formula & space group & case & method & remark & result \\
\hline
Na$_5$Fe$_2$C$_2$O$_{14}$P$_2$ & Pm & - & r²SCAN+U & - & energy above hull 7 meV/atom; density 2.96 g/cm³ \\
Zn$_3$PtSr$_2$ & Fmmm & - & r2SCAN & - & interband ε2 (3 eV) 6.2; interband ε2 (5 eV) 3.5 \\
interface between TiSi and GaAs(001) & - & - & r²SCAN with HSE06 band edges & this method failed a lab check: a barrier's change between two contacts on one III–V crystal; this method failed a lab check: a barrier's change between two nitrides or other such compounds on Si or Ge & electron barrier 0.62 eV; hole barrier 0.61 eV \\
WGaCoO$_6$ & P4$_2$nm & - & r²SCAN+U & - & mean Bader basin volume (Co) 7.2 Å³; mean Bader basin volume (Ga) 6.8 Å³; mean Bader basin volume (W) 8.4 Å³; mean Bader basin volume (O) 11.2 Å³ \\
HfSi$_3$C$_4$ & R3m & - & r2SCAN & - & density 5.532 g/cm³; mean distance to the nearest neighbour 1.919 Å; lattice constant a 3.181 Å; lattice constant c 31.94 Å; mean distance from the Hf site to its 4 nearest neighbours 2.107 Å \\
Pr4(SeO3)2(SeO4)F6 & C2/c & - & r²SCAN shifted to the HSE06 gap & - & refractive index at long wavelengths 1.77; electronic permittivity 3.13; refractive index at 589 nm 1.79; birefringence at long wavelengths 0.078; birefringence at 589 nm 0.084; Abbe number 51 \\
Zr3TiC2Sn2 & P3m1 & +3.6% uniaxial strain along [11-20], other dimensions held & HSE06 & - & calculated band gap 0.0 eV \\
TiCr$_2$K$_2$Se$_6$ & C2/m & - & r²SCAN+rVV10 & - & energy above hull 0.0 meV/atom; cohesive energy 3.96 eV/atom; density 4.31 g/cm³ \\
IrSc$_2$Mg & P4/mmm & ε$_{biax}$ = +0.5% in the (110) plane & OFR2 & - & volume 20 Å³/atom \\
AlB2-type YB2 & P6/mmm & - & optB86b-vdW & - & formation energy -0.7 eV/atom \\
Tl$_2$VF$_4$ & I4/mmm & - & r2SCAN & - & lowest optical phonon at the zone centre (negative if imaginary) 35.19 cm⁻¹ \\
K$_4$O$_5$N$_2$ & Ccce & - & r2SCAN & - & electrons per atom (filled shells, K 3p) 6.0; band centre from the valence band top (filled shells, K 3p) -14.19 eV; electrons per atom (filled shells, N 2p) 2.5; band centre from the valence band top (filled shells, N 2p) -8.71 eV; electrons per atom (filled shells, O 2p) 4.4; band centre from the valence band top (filled shells, O 2p) -4.71 eV \\